Computed values

| Crystal | Symmetry | System | expt. | Method | Remark | Result |
|---|---|---|---|---|---|---|
| Ta₃Ni₄ | I4/mmm | +0.8% equibiaxial strain in (110) | - | EAM (force field) | doubtful: it relaxed to a cell whose proportions differ from the given one's by over 8% | volume 14 Å³/atom |
| Sr₂CuSbP | Cmc2₁ | - | - | r2SCAN+rVV10 | - | interband ε2 (3 eV) 7.1; interband ε2 (5 eV) 7.0 |
| Ga₂VMoO₆ | C2/c | absolute temperature 300 K | - | r2SCAN+U | - | lattice thermal conductivity (a) 14 W/(m K); lattice thermal conductivity (b) 12 W/(m K); lattice thermal conductivity (c) 14 W/(m K) |
| Ga5N2PBi2 | R3m | - | - | r2SCAN meta-GGA | - | density of states within about 0.2 eV of the Fermi level 0.245 states/eV per atom |
| chalcopyrite copper aluminum diselenide | - | native Se interstitial (Seᵢ) | - | HSE06 hybrid DFT | - | transition level above valence band (0/-2) 2.02 eV; transition level below conduction band (0/-2) 0.26 eV |
| ErFeRu(013) | Imma | - | - | r2SCAN+rVV10 | - | surface energy 2.2 J/m2 |
| ruthenium(101̄1)/1L h-BN junction | - | - | - | r2SCAN+rVV10 | - | unrelaxed work of separation 0.638 J/m²; spacing 2.809 Å; work function of the contact 5.064 eV; change of vacuum level on adding the sheet -1.383 eV |
| PbIrCl₆ | P1̄ | - | - | r2SCAN+rVV10 | - | electron density of states mass 8.0 m_e; effective density of conduction states at 300 K 5.7e+20 per cm³; distance to the next conduction band of its spin 0.03 eV; hole mass 2.0 m_e; hole density of states mass 3.2 m_e; effective density of valence states at 300 K 1.5e+20 per cm³ |
| GeP | - | sheet | - | r2SCAN+D3(BJ) | - | electron affinity 4.4 eV |
| Ni₈PdP₂ | P1̄ | - | - | r2SCAN meta-GGA | - | formation energy -0.2 eV/atom |
| RuSe2 | Pa-3 | N on Se's site | - | r2SCAN with HSE06 band edges | further charges may be stable | transition level above valence band (+3/+2) 0.53 eV; transition level below conduction band (+3/+2) 0.73 eV; transition level above valence band (+2/+1) 0.75 eV; transition level below conduction band (+2/+1) 0.51 eV; transition level above valence band (+1/-1) 1.05 eV; transition level below conduction band (+1/-1) 0.21 eV |
| Fe₅Si | P3̄m1 | +1% equibiaxial strain in (0001) | - | PBEsol+DMFT | - | largest lasting moment of a d shell in the paramagnet 2.236 μB; largest instantaneous moment of a d shell 2.551 μB |
| Pb₃SnTe₄ | C2/m | +1% equibiaxial strain in (001) | - | MS2 | doubtful | hole mass (harmonic mean over directions) 0.095 m_e |
| Ge (germanium) | - | In–Li defect pair (In_Ge–Liᵢ) | - | HSE06 hybrid DFT | shallow levels aren't counted | only stable charge 0 e |
| Mg2MoO4(SeO3) | P21 | - | - | r2SCAN shifted to the HSE06 gap | - | onset of direct absorption at 1 per μm 5.36 eV; calculated onset above band gap 0.03 eV; onset of direct absorption at 10 per μm 5.49 eV; direct absorption at 589 nm 0.00 per μm; efficiency of an ideal solar cell 0.5 μm thick by direct absorption 0.0 % |
| WRu3 | P63/mmc | - | - | r2SCAN meta-GGA | - | unscreened plasma energy of free electrons 5.67 eV; least unscreened plasma energy over polarisations 4.97 eV; lowest plasmon 11.16 eV; sunlight absorbed by an opaque piece 34 %; daylight through a 10 nm film 10 %; width of hyperbolic range 0.00 eV |
| NaMgMoF₆ | P3̄1c | - | - | r2SCAN+U | - | Curie Weiss temperature -0.76 K |
| ScZr₃In₄ | P4/mmm | - | - | r2SCAN meta-GGA | - | field gradient Vzz (Sc) 1.05 ×10²¹ V/m²; field gradient's asymmetry (Sc) 0.00; quadrupole coupling size (Sc) 5.59 MHz; highest NQR line (Sc) 1.20 MHz |
| Y₃MnO₆ | Cmc2₁ | absolute temperature 300 K | - | r2SCAN+U | - | frequency below which heat is carried in 100 nm grains (50%) 75 cm-1; frequency below which heat is carried in 100 nm grains (90%) 304 cm-1 |
| Ba₂Cu₃O₅ | Cmmm | absolute temperature 600 K | - | r2SCAN meta-GGA | - | frequency below which heat is carried (50%) 61 cm-1; frequency below which heat is carried (90%) 231 cm-1 |
| Mn₃GeC | Cmcm | - | - | r2SCAN meta-GGA | - | largest atomic moment 2.78 μB; magnetisation 0.00 T; size of the spin polarisation at Fermi level 0.00 %; lead of parallel spins over the best other order -22 meV per magnetic atom |
| Sr₃Cu₂O₅ | Immm | absolute temperature 300 K | - | r2SCAN meta-GGA | - | frequency below which heat is carried in 100 nm grains (50%) 103 cm-1; frequency below which heat is carried in 100 nm grains (90%) 268 cm-1 |
| Ga₁₂Al₆Sn | R3̄m | - | - | r2SCAN meta-GGA | - | mean Bader charge (Ga) -0.41 e; mean Bader charge (Al) 0.83 e; mean Bader charge (Sn) -0.03 e |
| IrB (iridium monoboride) | Pnma | - | - | r2SCAN meta-GGA | - | density of states within about 0.2 eV of the Fermi level 0.104 states/eV per atom |
| RaY₂PdO₅ | P4/mbm | - | - | HSE06 hybrid DFT | - | calculated band gap 3.8 eV |
| B₂PSb | R3m | - | - | HSE06 hybrid DFT | - | calculated band gap 0.9 eV |
| CaNiCo₂O₆(010) | C2/m | NSP calculation | - | r2SCAN+rVV10 | - | surface energy 2.0 J/m2 |
| Ag₂CoTi₂S₆ | C2/m | - | - | r2SCAN meta-GGA | - | largest spin moment within a sphere 0.38 μB |
| ordered GeS₀.₂Se₀.₆Te₀.₂ | R3m | pressurized to 2 GPa | - | HSE06 hybrid DFT | - | calculated band gap 0.4 eV |
| ZnSe (zinc selenide) | P4₂/mnm | biaxially strained by +1.5% in the (100) plane, cell otherwise fixed | unstrained ZnSe (zincblende, F-43m): band gap = 2.7 eV (298 K) | GGA-PBEsol | - | calculated smallest direct gap 1.218 eV |
| Pm-3m YAg(110) on P63/mmc InSe(0001) | - | - | - | r2SCAN+rVV10 with HSE06 band edges | this method failed a lab check: a barrier's change between two metals on one substrate | electron barrier 0.841 eV; hole barrier 0.280 eV |
| Ta₁₀Ge₆C | P3̄1m | - | - | r2SCAN meta-GGA | - | resistivity times mean free path along worst axis 18.2 ×10⁻¹⁶ Ω m² |